Calculated properties

Na₃Ca₃InP₄ (space group P6₃mc, No. 186); DFT-r2SCAN; electron polaron coupling constant α 1.07; electron polaron binding energy E_p 36 meV; polaron effective mass m*_p (electron) 0.46 m_e; Fröhlich α (holes) 1.31; polaron binding energy E_p (holes) 44 meV; m* (hole polaron) 0.61 m_e
Al₂Ge₂O₇ (space group P2₁/c, No. 14); DFT-r2SCAN; electron polaron coupling constant α 2.21; electron polaron binding energy E_p 145 meV; polaron effective mass m*_p (electron) 0.61 m_e; average LO phonon energy 64 meV
BaPdO₂ (space group Cmcm, No. 63); DFT-r2SCAN; electron polaron coupling constant α 3.82; electron polaron binding energy E_p 153 meV; average LO phonon energy 38 meV
Sc(NH3)Cl3 (space group P-1); r2SCAN+rVV10 and r2SCAN; electron polaron coupling constant α 7.03; average LO phonon energy 37 meV
CdZnGe₂P₄ (space group I-4, No. 82); DFT-r2SCAN; electron polaron coupling constant α 0.133; electron polaron binding energy E_p 5.6 meV; polaron effective mass m*_p (electron) 0.25 m_e; Fröhlich α (holes) 0.175; polaron binding energy E_p (holes) 7.4 meV; average LO phonon energy 42 meV
ZnGaAlSe₄ (space group I-4, No. 82); DFT-r2SCAN; electron polaron coupling constant α 0.476; electron polaron binding energy E_p 16 meV; polaron effective mass m*_p (electron) 0.21 m_e; Fröhlich α (holes) 1.08; polaron binding energy E_p (holes) 36 meV; m* (hole polaron) 1.2 m_e
Ge3AsP2 (space group C2/m); r2SCAN+rVV10 and r2SCAN; electron polaron coupling constant α 0.082; electron polaron binding energy E_p 2.8 meV; polaron effective mass m*_p (electron) 0.40 m_e; Fröhlich α (holes) 0.109; polaron binding energy E_p (holes) 3.7 meV; m* (hole polaron) 0.37 m_e
α-Sm2S3 (space group Pnma); DFT-r2SCAN; electron polaron coupling constant α 1.02; electron polaron binding energy E_p 37 meV; polaron effective mass m*_p (electron) 0.46 m_e; average LO phonon energy 36 meV